[derived from AMSET without the carriers' screening of phonons (r2SCAN's bands fitted to HSE06's, with spin-orbit coupling), and from the phonons' Boltzmann equation (r2SCAN)] ZnAlBS4 (I-4): figure of merit zT at 600 K and optimal hole doping, with κl scaled from its 300 K value = 0.079
[derived from AMSET without the carriers' screening of phonons (r2SCAN's bands fitted to HSE06's, with spin-orbit coupling), and from the phonons' Boltzmann equation (r2SCAN)] chalcopyrite AgAlSe2 (I-42d): figure of merit zT at 600 K and optimal hole doping, with κl scaled from its 300 K value = 0.86
[derived from AMSET without the carriers' screening of phonons (r2SCAN's bands fitted to HSE06's, with spin-orbit coupling), and from the phonons' Boltzmann equation (r2SCAN)] ZnGa2GeN4 (Pmn21), temperature: 600, bands: hse06, carriers: holes, doping: 19: figure of merit zT at 600 K and optimal hole doping, with κl scaled from its 300 K value = 0.0166